DFT results

We ran DFT-r2SCAN on AuAg2In (P-3m1) and found that its elastic stiffness constant C13 is 79.16 GPa, its elastic stiffness constant C33 is 143.3 GPa, its elastic stiffness constant C44 is 27.65 GPa, its Poisson's ratio νH in the Hill approximation is 0.423, its longitudinal wave speed cL in a polycrystal is 3.066 km s⁻¹ and its polycrystalline transverse sound velocity is 1.120 km s⁻¹. When ordered YSc₀.₅In₀.₅N₂ (R3̄m) is calculated with DFT-PBEsol, the elastic stiffness constant C13 is 94.97 GPa, the elastic stiffness constant C33 is 340.1 GPa, the elastic stiffness constant C44 is 94.31 GPa, the Poisson's ratio νH in the Hill approximation is 0.250, the longitudinal wave speed cL in a polycrystal is 7.215 km s⁻¹ and the polycrystalline transverse sound velocity is 4.167 km s⁻¹. When In₂AlP₂As (I4̄m2) is calculated with DFT-PBEsol, the elastic stiffness constant C13 is 54.26 GPa, the elastic stiffness constant C33 is 95.62 GPa, the elastic stiffness constant C44 is 43.01 GPa, the Poisson's ratio νH in the Hill approximation is 0.293, the empirically estimated Vickers hardness is 5.026 GPa and the longitudinal wave speed cL in a polycrystal is 5.044 km s⁻¹. When LiAuO (I4/mmm) is calculated with DFT-PBE, the elastic stiffness constant C13 is 46.32 GPa, the elastic stiffness constant C33 is 80.64 GPa, the elastic stiffness constant C44 is 16.96 GPa, the Poisson's ratio νH in the Hill approximation is 0.346, the longitudinal wave speed cL in a polycrystal is 3.357 km s⁻¹ and the polycrystalline transverse sound velocity is 1.630 km s⁻¹. In experiments on ZnO (P63mc), the C13 is 105.1 GPa (zincite, single crystal, 298 K), the C33 is 210.9 GPa (zincite, single crystal, 298 K), the C44 is 42.5 GPa (hexagonal, single crystal, 293 K), the Poisson's ratio is 0.36 (polycrystal, 298 K), the longitudinal speed of sound is 6350 m/s and the transverse speed of sound is 2.84 km/s (293 K). We ran DFT-PBEsol on wurtzite ZnO (P63mc) and found that its elastic stiffness constant C13 is 111.9 GPa, its elastic stiffness constant C33 is 216.3 GPa, its elastic stiffness constant C44 is 35.27 GPa, its Poisson's ratio νH in the Hill approximation is 0.377, its longitudinal wave speed cL in a polycrystal is 5.903 km s⁻¹ and its polycrystalline transverse sound velocity is 2.624 km s⁻¹. We ran DFT-PBEsol on TiWRuCu (P4mm) and found that its elastic stiffness constant C13 is 180.6 GPa, its elastic stiffness constant C33 is 285.7 GPa, its elastic stiffness constant C44 is 128.1 GPa, its direction-averaged ωp is 3.652 eV, its basal-plane Drude plasma energy ħω_p is 4.116 eV and its c-axis Drude plasma frequency is 2.476 eV. When TaMo₂ (P3̄m1) is calculated with DFT-PBEsol, the elastic stiffness constant C13 is 201.1 GPa, the elastic stiffness constant C33 is 352.4 GPa, the elastic stiffness constant C44 is 122.3 GPa, the direction-averaged ωp is 7.674 eV, the basal-plane Drude plasma energy ħω_p is 7.540 eV and the c-axis Drude plasma frequency is 7.934 eV. When InAl₂PAs₂ (I4̄m2) is calculated with DFT-PBEsol, the elastic stiffness constant C13 is 54.80 GPa, the elastic stiffness constant C33 is 99.54 GPa, the elastic stiffness constant C44 is 45.97 GPa, the Poisson's ratio νH in the Hill approximation is 0.284, the empirically estimated Vickers hardness is 5.398 GPa and the longitudinal wave speed cL in a polycrystal is 5.382 km s⁻¹.